Computed values

La₃Y₃In₃Mg₂Al in Imm2, no. 44
functional: MACE-MPA-0 (machine-learned potential)
lowest optical phonon at the zone centre (negative if imaginary): 41.38 cm⁻¹

NaInW₂O₈ in P2/c, no. 13
functional: r2SCAN
hole mass (normal to the ab plane): 2.0 m_e
hole mass (along b): 8.1 m_e
hole mass (along a): 23 m_e

NiC4O4·6H2O in P21/c
functional: HSE06
calculated least direct gap: 4.46 eV

MgV₄O₁₀·4H₂O in P1̄, no. 2
functional: r²SCAN+U shifted to the HSE06 gap
refractive index at long wavelengths: 1.84
electronic permittivity: 3.39
refractive index at 589 nm: 1.90
birefringence at long wavelengths: 0.146
birefringence at 589 nm: 0.144
Abbe number: 19

MnPdO₄ in Fdd2, no. 43
functional: r²SCAN+U
energy above competing phases: 23 meV/atom

BaY₂O₂ in I4/mmm, no. 139
functional: r²SCAN+rVV10
cohesive energy: 5.85 eV/atom
density: 4.01 g/cm³

celsian-type BaAl₂Ge₂O₈, O-site vacancy, 8f position, fractional coordinates 0.05, 0.12, 0.99, synthesis conditions most favouring the defect
functional: r²SCAN with HSE06 band edges
remark: further charges may be stable
formation energy with Fermi level in mid gap: 1.51 eV

Sr₂Sc₂O₅ in C2/m, no. 12, conduction electrons
functional: r²SCAN with spin–orbit coupling
Seebeck coefficient at 600 K (doping 1e+18 per cm³): -641 μV/K
Seebeck coefficient at 600 K (doping 1e+19 per cm³): -443 μV/K
Seebeck coefficient at 600 K (doping 1e+20 per cm³): -251 μV/K
Seebeck coefficient at 600 K (doping 1e+21 per cm³): -105 μV/K

Ca₇Au₃ in Pbca, no. 61
functional: r2SCAN
plasma frequency: 1.67 eV
rms Fermi velocity: 2.34 ×10⁵ m/s
resistivity times mean free path: 44.6 ×10⁻¹⁶ Ω m²
lowest plasma frequency: 1.42 eV
highest plasma frequency: 1.91 eV
resistivity times mean free path along best axis: 35.3 ×10⁻¹⁶ Ω m²

C₁₄H₁₂B₂O₄ in P2₁/c, no. 14
functional: r²SCAN+rVV10
electron density of states mass: 5.2 m_e
effective density of conduction states at 300 K: 3e+20 per cm³
distance to the next conduction band: 0.00 eV
hole mass: 1.8 m_e
hole density of states mass: 2.9 m_e
effective density of valence states at 300 K: 1.2e+20 per cm³

FeGaAl in Pmmm, no. 47
functional: r2SCAN
wavelength (dip in reflectance): 480 nm
reflectance (dip in reflectance): 36 %

W5MoNi2 in P-4m2
functional: HSEsol
volume: 14 Å³ per atom